First-principles data

Compound, Symmetry, System, Functional, Remark, Result
Ca5Ge3O11, P-1, "Ca 2p core level, reference: calcium, in space group 225", r2SCAN meta-GGA, -, core-level binding energy referenced to the VBM 344.18 eV; binding energy shift ΔEB -2.02 eV; core-level shift excluding final-state screening -4.88 eV; core-level shift due to final-state effects 2.85 eV
LiScPaS4, Imma, -, r2SCAN meta-GGA, -, abs(m_spin) on Pa (SOC) 0.80 Bohr magnetons; net μ_spin (SOC) 0.92 μB per formula unit
I-42m V3S(110) grown on Imm2 SrSi6N8(100), -, -, r2SCAN+rVV10, -, shortest distance across the interface 1.93 angstrom; interface dipole -1.09 eV
tetragonal Mn1 Rh2 Ta1, "P4/mmm, tetragonal", -, MACE-MPA-0 (machine-learned potential), -, heat of formation -0.48 eV atom⁻¹
tetragonal La3 Rh1 Te2, "I4/mmm, tetragonal", -, HSE06 hybrid DFT, -, bulk modulus 54 GPa
Sr3NiIr2O9, P-3m1, -, r2SCAN+U, -, stiffness matrix element C11 268 GPa; stiffness matrix element C12 114 GPa; stiffness matrix element C13 120 GPa; stiffness matrix element C33 268 GPa; stiffness matrix element C44 82.7 GPa; stiffness matrix element C14 -6.9 GPa
hexagonal Au2 Ga2 Hf1 Zr1, "P-6m2, hexagonal", -, r2SCAN meta-GGA, -, real part of the dielectric function at 633 nm 15; absorptive part ε2 of the complex permittivity for 633 nm light 27
monoclinic F8 Pd2 Sr1, "C2/m, monoclinic", -, r2SCAN meta-GGA, -, effective electron mass in the c direction 1.1 m₀; electron effective mass m* parallel to the reciprocal axis a* 40 m₀
orthorhombic Bi1 In2 O8 Sb1, "Cmmm, orthorhombic", -, r2SCAN meta-GGA, -, E(VB) − E(VB−1) 0.41 eV
A15 Mo3Sn, -, -3% biaxial strain parallel to (001), HISS, -, average DOS within approximately ±0.2 eV of the Fermi level 0.437 states/eV per atom; energy relative to the unstrained structure 53.38 meV atom⁻¹; mean in-plane stress (negative in compression) -18.36 GPa
tetragonal ordered Mg0.25Cd0.75S, "P-4m2, tetragonal", -, r2SCAN meta-GGA, -, volume per atom 24.7 Å^3/atom
triclinic sodium orthosilicate, "P-1, triclinic", hole-type charge carriers, HSE06 + SOC, "The holes are so heavy that they may hop rather than move in bands, which the calculation assumes", "S (900 K, doping 1e+18 cm⁻³) 921 μV K⁻¹; S (900 K, doping 1e+19 cm⁻³) 723 μV K⁻¹; S (900 K, doping 1e+20 cm⁻³) 524 μV K⁻¹; S (900 K, doping 1e+21 cm⁻³) 327 μV K⁻¹"
ZrAu3Zn6, P21/m, -, r2SCAN meta-GGA, -, zirconium 4d occupation number per atom 3.5; centroid of the occupied Zr 4d PDOS (EF = 0) -2.10 eV; gold 5d occupation number per atom 9.7; centroid of the occupied Au 5d PDOS (EF = 0) -5.15 eV; zinc 3d occupation number per atom 10; centroid of the occupied Zn 3d PDOS (EF = 0) -7.68 eV
tetragonal Ge2 Ir1 Pt1 Y1, "P4/nmm, tetragonal", -, r2SCAN meta-GGA, -, CIELAB lightness L* 74; a* coordinate in CIELAB color space 6; yellowness (b*) 3; chroma in the CIE L*a*b* colour space 7
orthorhombic Br1 Rb3 Te1, "Pnma, orthorhombic", -, r2SCAN+rVV10, -, computed bandgap energy 2.36 eV
monoclinic Rb3 Sb1 Te6 Y2, "C2/m, monoclinic", -, r2SCAN+rVV10, -, principal component of the electric field gradient at the yttrium site 1.00 ×10²¹ V/m²; ηQ(Y) 0.01; principal component of the electric field gradient at the antimony site -3.13 ×10²¹ V/m²; ηQ(Sb) 0.01; absolute value of eQV_zz/h at the antimony nucleus 41.1 MHz; Sb NQR frequency ν_NQR (highest line) 12.3 MHz
monoclinic S4 Se2 Sn3, "C2/m, monoclinic", "freestanding sheet, number of layers: 2", DFT-LDA, -, cleavage energy Ecl 0.21 J/m2
LaYH4, P4/mmm, -, r2SCAN meta-GGA, -, bulk modulus 73 GPa
YSc3O6, Ia-3, "(111) surface, ending in 3 O over 6 O, from the bulk band edges", r2SCAN meta-GGA, -, surface electron affinity 2.26 eV
tetragonal Mg1 N1 Sc2 Ti1, "P4/mmm, tetragonal", -, r2SCAN meta-GGA, -, real part of the dielectric function at 633 nm 5.1; absorptive part ε2 of the complex permittivity for 633 nm light 17
tetragonal La2 Mg1 Te4, "I-42d, tetragonal", -, r2SCAN+rVV10, -, mh (∥ ab) 0.52 m₀; hole effective mass along [001] 2.5 m₀
monoclinic Ge1 O8 P2 Pb1, "C2/c, monoclinic", -, r2SCAN meta-GGA, -, stiffness matrix element C46 1.0 GPa
monoclinic S8 Sn2 Zr3, "C2/m, monoclinic", -, HSE06 + SOC, -, Seebeck coefficient S of the undoped material at 600 K 83 μV K⁻¹; Seebeck coefficient S of the undoped material at 900 K 104 μV K⁻¹
Li2BeSi, F-43m, -, GGA-PBEsol, without LO-TO splitting, ω_max(Γ) 484 cm⁻¹